Simulation summary

Ta2Ru3Ge2 in R3m by r2SCAN shifted to the HSE06 gap → theoretical excess of the optical onset over the energy gap 0.90 eV, threshold energy for direct absorption of 10 per micrometer 1.95 eV, absorption coefficient at 589 nm from direct transitions 18 per μm, maximum theoretical PV efficiency for a 0.5-micrometer-thick absorber (direct absorption only) 10.7 %
RbTl2CuO2 in Pnnm by r2SCAN+rVV10 shifted to the HSE06 gap → theoretical excess of the optical onset over the energy gap 0.19 eV, threshold energy for direct absorption of 10 per micrometer 2.80 eV, absorption coefficient at 589 nm from direct transitions 2.2 per μm, maximum theoretical PV efficiency for a 0.5-micrometer-thick absorber (direct absorption only) 25.0 %
YPSe2S2 in P-1 by r2SCAN+rVV10 shifted to the HSE06 gap → theoretical excess of the optical onset over the energy gap 0.17 eV, threshold energy for direct absorption of 10 per micrometer 3.45 eV, absorption coefficient at 589 nm from direct transitions 0.00 per μm, maximum theoretical PV efficiency for a 0.5-micrometer-thick absorber (direct absorption only) 10.9 %
Cu2BeSiSe4 in I-42m by r2SCAN shifted to the HSE06 gap → theoretical excess of the optical onset over the energy gap 0.09 eV, threshold energy for direct absorption of 10 per micrometer 2.95 eV, absorption coefficient at 589 nm from direct transitions 2.7 per μm, maximum theoretical PV efficiency for a 0.5-micrometer-thick absorber (direct absorption only) 24.4 %
Li4TiMoO6 in C2 by r2SCAN+U shifted to the HSE06 gap → theoretical excess of the optical onset over the energy gap 0.34 eV, threshold energy for direct absorption of 10 per micrometer 2.81 eV, absorption coefficient at 589 nm from direct transitions 1.2 per μm, maximum theoretical PV efficiency for a 0.5-micrometer-thick absorber (direct absorption only) 12.0 %
RbIrPoO6 in P312 by r2SCAN shifted to the HSE06 gap → theoretical excess of the optical onset over the energy gap 0.08 eV, threshold energy for direct absorption of 10 per micrometer 0.91 eV, absorption coefficient at 589 nm from direct transitions 34 per μm, maximum theoretical PV efficiency for a 0.5-micrometer-thick absorber (direct absorption only) 26.3 %
Bi2AmO4I in P4/mmm by r2SCAN shifted to the HSE06 gap → theoretical excess of the optical onset over the energy gap 1.49 eV, threshold energy for direct absorption of 10 per micrometer 3.94 eV, absorption coefficient at 589 nm from direct transitions 0.27 per μm, maximum theoretical PV efficiency for a 0.5-micrometer-thick absorber (direct absorption only) 8.7 %
HfRuI6 in P-31m by r2SCAN+rVV10 shifted to the HSE06 gap → theoretical excess of the optical onset over the energy gap 0.43 eV, threshold energy for direct absorption of 10 per micrometer 2.89 eV, absorption coefficient at 589 nm from direct transitions 0.00 per μm, maximum theoretical PV efficiency for a 0.5-micrometer-thick absorber (direct absorption only) 7.0 %
TlOs(SO4)2 in C2/m by r2SCAN shifted to the HSE06 gap → theoretical excess of the optical onset over the energy gap 0.32 eV, threshold energy for direct absorption of 10 per micrometer 3.23 eV, absorption coefficient at 589 nm from direct transitions 0.00 per μm, maximum theoretical PV efficiency for a 0.5-micrometer-thick absorber (direct absorption only) 7.0 %
C5H5N2NaO4 in P-1 by r2SCAN+rVV10 shifted to the HSE06 gap → theoretical excess of the optical onset over the energy gap 0.52 eV, threshold energy for direct absorption of 10 per micrometer 3.09 eV, absorption coefficient at 589 nm from direct transitions 0.00 per μm
PbOsF6 in P-1 by r2SCAN shifted to the HSE06 gap → theoretical excess of the optical onset over the energy gap 0.07 eV, threshold energy for direct absorption of 10 per micrometer 5.76 eV, absorption coefficient at 589 nm from direct transitions 0.00 per μm, maximum theoretical PV efficiency for a 0.5-micrometer-thick absorber (direct absorption only) 6.6 %
Cs3ScNp2S6 in C2/m by r2SCAN+rVV10 shifted to the HSE06 gap → theoretical excess of the optical onset over the energy gap 0.26 eV, threshold energy for direct absorption of 10 per micrometer 1.89 eV, absorption coefficient at 589 nm from direct transitions 13 per μm, maximum theoretical PV efficiency for a 0.5-micrometer-thick absorber (direct absorption only) 23.7 %
Rb3Y3PaSe8 in R-3m by r2SCAN+rVV10 shifted to the HSE06 gap → theoretical excess of the optical onset over the energy gap 0.22 eV, threshold energy for direct absorption of 10 per micrometer 4.36 eV, absorption coefficient at 589 nm from direct transitions 0.071 per μm, maximum theoretical PV efficiency for a 0.5-micrometer-thick absorber (direct absorption only) 9.6 %
PtGeS4 in C2/m by r2SCAN+rVV10 shifted to the HSE06 gap → theoretical excess of the optical onset over the energy gap 0.30 eV, threshold energy for direct absorption of 10 per micrometer 2.38 eV, absorption coefficient at 589 nm from direct transitions 0.00 per μm, maximum theoretical PV efficiency for a 0.5-micrometer-thick absorber (direct absorption only) 14.8 %
TlAg2VS4 in I-42m by r2SCAN shifted to the HSE06 gap → theoretical excess of the optical onset over the energy gap 0.00 eV, threshold energy for direct absorption of 10 per micrometer 1.21 eV, absorption coefficient at 589 nm from direct transitions 21 per μm, maximum theoretical PV efficiency for a 0.5-micrometer-thick absorber (direct absorption only) 26.0 %
YMnAlS4 in Imma by r2SCAN shifted to the HSE06 gap → theoretical excess of the optical onset over the energy gap 1.03 eV, threshold energy for direct absorption of 10 per micrometer 3.52 eV, absorption coefficient at 589 nm from direct transitions 0.16 per μm, maximum theoretical PV efficiency for a 0.5-micrometer-thick absorber (direct absorption only) 8.4 %